DFT results

PBEsol gives a neutral lead antisite on the yttrium site (8-fold site) in Y5NiPb3 in P63/mcm, no. 193 (36-atom cell) a density of states within about 0.4 eV of the Fermi level of 0.707 states/eV per atom.

r²SCAN+U predicts that delafossite CuCoO2 in R-3m (at 300 K) has a median free path (heat carriers) of 150 nm, a median speed (heat carriers) of 4.2 km/s and a median lifetime (heat carriers) of 30 ps.

r²SCAN + spin-orbit coupling gives TeSe2 in R-3m, no. 166 (remark: The undoped crystal's own electrons and holes change the coefficient by 10 μV/K or more up to 10¹⁹ per cm³ at 300 K, up to 10²⁰ at 600 K and up to 10²⁰ at 900 K, and the second set's often at heavier doping and lower temperature too. Those values, of which some even have their sign reversed, hang on the gap, and on giving electrons and holes the same relaxation time. r2SCAN usually makes a gap too narrow. HSE06 gives these bands a gap of 0.21 eV) a undoped Seebeck coefficient (300 K) of -89 μV/K, a undoped Seebeck coefficient (600 K) of -38 μV/K and a undoped Seebeck coefficient (900 K) of -18 μV/K.

r²SCAN+rVV10 shifted to the HSE06 gap gives C3H6N14O2 in P-1, no. 2 a refractive index at 589 nm (at 39° from c) of 1.59, a refractive index at 589 nm (at 34° from b) of 1.89 and a refractive index at 589 nm (at 36° from a) of 1.98.

In the lab, unstrained TaGe0.5Si1.5 (alloy, P6222) shows a resistivity of 73 μΩ cm (298 K). r2SCAN predicts that Ta2GeSi3 in P4/nmm (on the lattice of W2GeSi3) has a resistivity from phonons at 300 K (in the basal plane) of 7.746 μΩ cm, a resistivity from phonons at 300 K (along c) of 10.03 μΩ cm, an electron-phonon coupling constant λ of 0.259 and an electrons' mean free path at 300 K of 15.66 nm.

r2SCAN predicts that BaCaTiO4 in P21/c, no. 14 has a net magnetic moment of 0.00 μB per atom.

r2SCAN gives a Mn3Co2(11-20) slab in R-3m, no. 166 a work function of 4.55 eV.

r²SCAN+rVV10 gives Mo3Si(111) deposited on InGaO3(0001) (remark: this method failed a lab check: work of separation) a work of separation of 2.37 J/m².

PBEsol predicts that andradite garnet Ca3Fe2Si3O12 (remark: in its own antiferromagnetic order) has a net magnetic moment of 0.00 μB per atom.

r2SCAN gives Ba4Pt2Au5 in P2/m, no. 10 a resistivity times mean free path along worst axis of 53.8 ×10⁻¹⁶ Ω m².

r2SCAN predicts that Mg3Rh3In in R-3m, no. 166 has a mean Bader basin volume (Mg) of 6.1 Å³, a mean Bader basin volume (Rh) of 27.3 Å³ and a mean Bader basin volume (In) of 19.8 Å³.

r²SCAN+D4 predicts that the (100) surface of K4OBr2 in I4/mmm (10.2 Å film) has a surface electron affinity of 1.20 eV.

r²SCAN+U+rVV10 gives Ca2FeO3Br in P4/nmm a bulk modulus of 56 GPa.

r2SCAN gives AgCuOS in P21/m, no. 11 a field gradient Vzz (Ag) of 3.39 ×10²¹ V/m², a field gradient's asymmetry (Ag) of 0.32, a field gradient Vzz (Cu) of 7.56 ×10²¹ V/m², a field gradient's asymmetry (Cu) of 0.98, a quadrupole coupling size (Cu) of 40.2 MHz and a highest NQR line (Cu) of 23.1 MHz.

r2SCAN predicts that orthorhombic dicalcium germanide (at 600 K) has a frequency below which heat is carried in 100 nm grains (50%) of 59 cm-1 and a frequency below which heat is carried in 100 nm grains (90%) of 154 cm-1.

r2SCAN predicts that SrHgOSe in P63mc has a nearest neighbours (Hg–O) of 2.17 Å, a nearest neighbours (Sr–O) of 2.47 Å and a nearest neighbours (Hg–Se) of 2.69 Å.